{"compound": "trigonal lithium hexafluorohafnate (Li2HfF6)", "space_group": "P-31m", "system": "lithium self-interstitial", "method": "r2SCAN with HSE06 band edges", "300 K emission peak width (FWHM) for capture of a VBM hole by the 0 charge state [eV]": 0.64}
{"compound": "rhombohedral bismuth copper indium selenide (BiCuIn4Se8)", "space_group": "R3m", "method": "r2SCAN+rVV10", "modulus of the copper nuclear quadrupole coupling e²Qq/h [MHz]": 5.20, "highest Cu NQR frequency [MHz]": 2.60}
{"compound": "Bi2GeO5", "space_group": "Cmc21", "system": "(310) surface, ending in O over O, from the bulk band edges", "method": "DFT (r2SCAN)", "surface electron affinity χ [eV]": 3.8}
{"compound": "Sr3Ag2", "space_group": "R-3", "method": "DFT (r2SCAN)", "visible light transmittance of a 10 nm film [%]": 52, "hyperbolic bandwidth [eV]": 0.00, "interband ε2 averaged over 800–2500 nm": 32}
{"compound": "tetragonal Hf-Mn-Rh compound Hf3Mn2Rh", "space_group": "P4/mmm", "method": "DFT (r2SCAN)", "Curie temperature [K]": 164, "T_ord (mean field) [K]": 199, "paramagnetic Curie–Weiss temperature [K]": 199}
{"compound": "monoclinic V2S3Se", "space_group": "Pm", "system": "constrained to the Mo2S3Se lattice", "method": "rVV10", "magnetic moment per atom [μ_B/atom]": 0.3}
{"compound": "orthorhombic Ni-Pd-Au compound NiPd5Au6", "space_group": "Immm", "method": "DFT (r2SCAN)", "N(EF) [per eV per atom]": 0.48}
{"compound": "orthorhombic BaNi2P4", "method": "DFT (r2SCAN)", "resistivity ρa at T = 300 K [μΩ-cm]": 31, "300 K resistivity in the b direction [μΩ-cm]": 16, "c-axis resistivity at 300 K [μΩ-cm]": 24}
{"compound": "monoclinic manganese vanadium oxide (Mn2V3O8)", "space_group": "C2/m", "method": "r2SCAN+U", "hole effective mass perpendicular to the ab plane [m0]": 3.6, "effective mass of holes in the a direction [m0]": 5.7, "hole mass along the b-axis [m0]": 7.2}
{"compound": "orthorhombic Ba-Rh-Sn compound BaRh2Sn2", "space_group": "Fddd", "method": "DFT (r2SCAN)", "C_abs/V of a small sphere in water (400–700 nm) [μm²/μm³]": 23, "C_abs/V of a small sphere in water (700–1350 nm) [μm²/μm³]": 9.3}
{"compound": "cubic GeAs4Se8", "space_group": "F-43m", "system": "neutral germanium vacancy, Ge-rich regime", "method": "r2SCAN+rVV10", "change in total magnetization [μ_B]": 0.0}
{"compound": "GdMnO3", "space_group": "Pnma", "method": "hybrid DFT (HSE06)", "highest Γ-point phonon frequency without LO–TO splitting (HSE06) [cm^-1]": 666, "integrated molar absorption coefficient of the strongest IR line at the HSE06 level [km/mol per formula unit]": 767, "summed intensity of all IR-active modes per unit volume with the HSE06 hybrid functional [km/mol per Å³]": 75.17, "relative contribution of the most intense peak to the total infrared intensity at the HSE06 level [%]": 18, "position of the strongest IR peak (HSE06) [cm^-1]": 371}
{"compound": "orthorhombic scandium copper silicide (ScCuSi2)", "space_group": "Cmcm", "method": "DFT (r2SCAN)", "perceptual lightness L*": 80, "CIE a*": -3, "CIE b*": 3, "chroma (C*ab)": 4}
{"compound": "Y2PtAl6Ge4", "space_group": "R-3m", "method": "DFT (r2SCAN)", "DOS(EF) (with SOC) [per eV per atom]": 0.20}
{"compound": "monoclinic Mo5Ge2As2", "space_group": "C2/m", "method": "DFT (PBEsol)", "cell volume per atom [Å3/atom]": 16}
{"compound": "orthorhombic copper zinc palladium oxide (CuZnPdO4)", "space_group": "Imma", "system": "T = 300 K", "method": "DFT (r2SCAN)", "phonon thermal conductivity [W/(m·K)]": 25, "monoisotopic lattice thermal conductivity [W/(m·K)]": 26, "lattice thermal conductivity κL for 100 nm grains [W/(m·K)]": 11, "phonon thermal diffusivity [mm²/s]": 8.8, "constant-volume heat capacity [MJ/(m³ K)]": 2.90, "heat-capacity-weighted relative anharmonic linewidth (% of phonon frequency)": 0.94}